Calculated properties

Q: What does HSE06 give for a Hf atom occupying a Tb lattice site in zircon-type terbium orthophosphate (remark: 4f levels left out)?
A: The (+/0) defect level above the top of the valence band is 5.80 eV, the donor ionization energy (+/0) is 2.08 eV, the acceptor ionization energy (0/-) is 7.45 eV and the (0/-) defect level below the bottom of the conduction band is 0.43 eV.

Task: estimate the r2SCAN result for CuBO₂ (space group No. 122).
Answer: max. EO coefficient rij 4.36 pm/V, largest EO figure of merit n³r 38.9 pm/V and largest electro-optic n³r normalised to the permittivity along the field 3.48 pm/V

Q: What does r2SCAN give for Pt₉CoZr₂ (space group No. 123)?
A: The second-order elastic constant C11 is 330 GPa, the second-order elastic constant C12 is 192 GPa, the second-order elastic constant C13 is 194 GPa, the second-order elastic constant C33 is 330 GPa, the second-order elastic constant C44 is 122 GPa and the second-order elastic constant C66 is 118 GPa.

Q: What does r2SCAN with HSE06 band edges give for a P-on-Ga antisite in Ga₂Sr₃P₄ (space group No. 15) (in the growth that favours it most) (remark: further charges may be stable)?
A: The defect formation energy at the valence band maximum (q = +2) is 0.12 eV, the defect formation energy at the valence band maximum (q = +1) is 0.74 eV, the defect formation energy at the valence band maximum (q = 0) is 1.24 eV, the defect formation energy at the valence band maximum (q = -1) is 2.74 eV and the defect formation energy at the valence band maximum (q = -2) is 4.02 eV.

Task: estimate the HSE06 result for a N atom occupying an O site in amorphous O₆₀Sc₄₀ (mean over sites) (remark: this method missed its lab check; a learned potential made the glass).
Answer: vertical charge transition level above the VBM, charge 0 to +1 0.16 eV, energy separation from the vertical 0 → +1 level up to the conduction band edge 5.32 eV, vertical charge transition level above the VBM, charge 0 to -1 3.21 eV, energy separation from the vertical 0 → -1 level up to the conduction band edge 2.28 eV, vertical charge transition level above the VBM, charge -1 to 0 0.75 eV and energy separation from the vertical -1 → 0 level up to the conduction band edge 4.74 eV

Q: What does r2SCAN give for TaNa₂KO₄ (space group No. 121)?
A: The calculated min. direct gap is 4.99 eV and the calculated band gap with SOC is 4.70 eV.

Task: estimate the r2SCAN result for parkerite-type Bi₂Ni₃Se₂.
Answer: Fermi-level density of states 0.31 per eV per atom

Q: What does r2SCAN + spin-orbit coupling give for BaAl2Ge2 (space group Pnma) (remark: The undoped crystal's own electrons and holes change the coefficient by 10 μV/K or more up to 10²⁰ per cm³ at 300 K, up to 10²⁰ at 600 K and up to 10²⁰ at 900 K, and the second set's often at heavier doping and lower temperature too. Those values, of which some even have their sign reversed, hang on the overlap, and on giving electrons and holes the same relaxation time. r2SCAN can close a real gap. HSE06 gives these bands no gap)?
A: The intrinsic a-axis thermopower at 300 K is -2 μV/K, the intrinsic a-axis thermopower at 600 K is 23 μV/K, the intrinsic a-axis thermopower at 900 K is 52 μV/K, the b-axis Seebeck coefficient αb (undoped, T = 300 K) is -18 μV/K, the b-axis Seebeck coefficient αb (undoped, T = 600 K) is -64 μV/K and the b-axis Seebeck coefficient αb (undoped, T = 900 K) is -83 μV/K.

Task: estimate the r2SCAN result for Ru₄Nb₃Ge (space group No. 166).
Answer: mean imaginary dielectric constant ε₂ due to interband transitions at wavelengths of 800 to 2500 nm 42

Task: estimate the r2SCAN+rVV10 result for LaCaTe₂ (space group No. 194).
Answer: atomic volume 32.9 Å^3/atom

Q: What does r2SCAN with HSE06 band edges give for a Zr atom occupying an Y lattice site in Sr₂YTaO₆ (strontium yttrium tantalate) (space group No. 14) (in the growth that favours it most)?
A: The defect formation energy at the valence band maximum (q = +1) is -4.30 eV, the defect formation energy at the valence band maximum (q = -1) is 6.15 eV and the defect formation energy at the valence band maximum (q = -2) is 12.27 eV.

Task: estimate the r2SCAN result for stannite CdCu₂SiTe₄.
Answer: clamped-ion permittivity ε∞ computed with the r2SCAN functional 10.79

In the lab, CoAl (Pm-3m) shows a Young's modulus of 300 GPa (B2, 250 K).
Task: estimate the SevenNet-0 (machine-learned potential) result for B2 cobalt aluminide.
Answer: G_VRH 74.88 GPa, Young's modulus E in the Hill approximation 198.9 GPa, C11 251.2 GPa, C12 163.8 GPa, C44 107.4 GPa and VRH Poisson's ratio 0.328

Task: estimate the PBEsol + spin-orbit coupling result for Pt₅Ba (space group No. 191).
Answer: Drude plasma energy 3.7 eV, Fermi-surface rms of the electron group velocity 0.46 ×10⁶ m/s, electronic density of states N(EF) for both spin directions 0.47 per eV per atom, electron-phonon coupling strength 0.27, electron–phonon transport coupling constant λtr 0.30 and λtr-weighted median phonon energy 10 meV

Task: estimate the PBEsol+SOC result for YRe2Ga2C (space group P4/mmm).
Answer: calculated band gap 0.00 eV

Task: estimate the r2SCAN+U result for a (112) slab of CoCrO₄ (cobalt(II) chromate) (space group No. 63) (outermost layer O, subsurface O).
Answer: height of occupied surface states above the valence-band maximum (VBM) 0.10 eV and half the trace of the surface stress tensor (tensile positive) 0.3 N/m

Task: estimate the r2SCAN+rVV10 result for PaCl3 (space group Cmcm).
Answer: distance between the nearest protactinium and chlorine atoms 2.73 Å

Q: What does r2SCAN+rVV10 with HSE06 band edges give for Pm-3m ScPt(110) on Ia-3 Dy2O3(110) (remark: this method failed a lab check: a barrier's change between two metals on one substrate; 4f levels left out)?
A: The Schottky barrier height for electrons is 1.27 eV and the Schottky barrier height for holes is 4.22 eV.

Q: What does r2SCAN give for NbS (niobium monosulfide) (space group No. 187)?
A: The F_vib(50 K) is 46 meV atom⁻¹, the F_vib(100 K) is 44 meV atom⁻¹, the F_vib(200 K) is 33 meV atom⁻¹, the F_vib(298 K) is 12 meV atom⁻¹, the F_vib(600 K) is -92 meV atom⁻¹ and the F_vib(1000 K) is -288 meV atom⁻¹.

Task: estimate the r2SCAN+rVV10 result for pyrite-type CuS₂ (100) on tetragonal Pb₂ZrTiO₆ (110) [perovskite (100)].
Answer: shortest distance across the interface 2.73 Å and interface dipole potential -0.17 eV

Q: What does r2SCAN+rVV10 give for TcCs₃N₃ (space group No. 12)?
A: The electron effective mass at 11° from [101] is 0.59 mₑ, the b-axis electron effective mass is 0.92 mₑ and the electron effective mass at 3° from [101̄] is 1.3 mₑ.

Task: estimate the r2SCAN result for AgFeZr₂ (space group No. 123).
Answer: ħω_p (intraband, unscreened) 4.16 eV, minimum unscreened plasma energy over polarizations 3.28 eV, energy of the lowest plasmon mode 13.06 eV, opaque-surface solar absorptance α_sol 42 %, VLT (10 nm film) 27 % and width of the hyperbolic region 0.00 eV

Task: estimate the r2SCAN+rVV10 result for amorphous Si₀.₈₁C₀.₀₅N₀.₀₇H₀.₀₇ (2.258 g/cm3) (remark: a learned potential made the glass; this method failed its lab check; its conductivities tend to be low).
Answer: kAF (T = 100 K) 0.403 W m⁻¹ K⁻¹, kAF (T = 150 K) 0.533 W m⁻¹ K⁻¹, kAF (T = 200 K) 0.609 W m⁻¹ K⁻¹, kAF (T = 250 K) 0.654 W m⁻¹ K⁻¹, kAF (T = 400 K) 0.713 W m⁻¹ K⁻¹ and kAF (T = 500 K) 0.729 W m⁻¹ K⁻¹

Task: estimate the HSE06 + spin-orbit coupling result for Sr3Rh8B6 (space group Fmmm).
Answer: intrinsic carrier concentration at 300 K 1.6e+21 cm⁻³, intrinsic carrier concentration at 600 K 1.6e+21 cm⁻³ and intrinsic carrier concentration at 900 K 1.8e+21 cm⁻³